Simulation summary

formula  space group  functional  result
vaterite calcium carbonate  C2/c  r2SCAN meta-GGA  C 2p orbital occupancy per atom 1.4; band center ε_2p − E_VBM of occupied C states -5.84 eV; O 2p orbital occupancy per atom 4.9; band center ε_2p − E_VBM of occupied O states -3.00 eV
HfGe  Cmcm  r2SCAN meta-GGA  Hf 5d orbital occupancy per atom 3.2; barycentre of the filled part of the Hf 5d band referenced to the Fermi energy -2.81 eV; Ge 4s orbital occupancy per atom 1.2; barycentre of the filled part of the Ge 4s band referenced to the Fermi energy -9.90 eV; Ge 4p orbital occupancy per atom 2.9; barycentre of the filled part of the Ge 4p band referenced to the Fermi energy -4.09 eV
Ca4GaNbO8  P21/c  r2SCAN meta-GGA  O 2p orbital occupancy per atom 5.1; band center ε_2p − E_VBM of occupied O states -1.60 eV
NiGe14Si17  Pm  r2SCAN meta-GGA  Si 3p orbital occupancy per atom 2.7; barycentre of the filled part of the Si 3p band referenced to the Fermi energy -3.95 eV
Ga3Ba2Ge5  P-4m2  r2SCAN meta-GGA  Ba 5p orbital occupancy per atom 5.9; barycentre of the filled part of the Ba 5p band referenced to the Fermi energy -14.07 eV; Ga 4s orbital occupancy per atom 1.2; barycentre of the filled part of the Ga 4s band referenced to the Fermi energy -6.52 eV; Ga 4p orbital occupancy per atom 2.2; barycentre of the filled part of the Ga 4p band referenced to the Fermi energy -3.57 eV
PdRhBa2Ge  P4/nmm  r2SCAN meta-GGA  Ba 5p orbital occupancy per atom 6.0; barycentre of the filled part of the Ba 5p band referenced to the Fermi energy -13.95 eV; Rh 4d orbital occupancy per atom 8.4; barycentre of the filled part of the Rh 4d band referenced to the Fermi energy -2.89 eV; Pd 4d orbital occupancy per atom 9.7; barycentre of the filled part of the Pd 4d band referenced to the Fermi energy -2.81 eV
V4TaB6  Cmmm  r2SCAN meta-GGA  Ta 5d orbital occupancy per atom 4.0; barycentre of the filled part of the Ta 5d band referenced to the Fermi energy -4.92 eV; V 3d orbital occupancy per atom 3.9; barycentre of the filled part of the V 3d band referenced to the Fermi energy -2.64 eV; B 2p orbital occupancy per atom 2.6; barycentre of the filled part of the B 2p band referenced to the Fermi energy -5.21 eV
CrSr3SbO7  I4mm  r2SCAN+U  O 2p orbital occupancy per atom 5.2; band center ε_2p − E_VBM of occupied O states -3.75 eV
V8Al4CN3  P-3m1  r2SCAN meta-GGA  N 2p orbital occupancy per atom 4.1; barycentre of the filled part of the N 2p band referenced to the Fermi energy -6.44 eV
Ca3Pd2Zn9  Immm  r2SCAN meta-GGA  Pd 4d orbital occupancy per atom 9.6; barycentre of the filled part of the Pd 4d band referenced to the Fermi energy -3.11 eV; Zn 3d orbital occupancy per atom 10; barycentre of the filled part of the Zn 3d band referenced to the Fermi energy -7.46 eV
In3Rh2NiZr2Hf  Amm2  r2SCAN meta-GGA  Rh 4d orbital occupancy per atom 8.3; barycentre of the filled part of the Rh 4d band referenced to the Fermi energy -2.78 eV; In 5s orbital occupancy per atom 1.1; barycentre of the filled part of the In 5s band referenced to the Fermi energy -6.21 eV; In 5p orbital occupancy per atom 2.4; barycentre of the filled part of the In 5p band referenced to the Fermi energy -2.86 eV
GaZnPdSc  F-43m  r2SCAN meta-GGA  Ga 4s orbital occupancy per atom 1.3; barycentre of the filled part of the Ga 4s band referenced to the Fermi energy -6.98 eV; Ga 4p orbital occupancy per atom 2.9; barycentre of the filled part of the Ga 4p band referenced to the Fermi energy -3.09 eV